Calculated properties

r²SCAN run on rhombohedral SnCaNaSbO₆ (R3̄) finished: total magnetic moment = 0.00 μB per formula unit
r2SCAN+rVV10 run on Na2Cu2S2Br (R-3m) finished: total magnetic moment = 0.00 μB per formula unit